{"formula": "Zr2N2Te", "sg": "Immm", "xc": "GGA-PBEsol", "extinction coefficient at 193 nm": 1.618}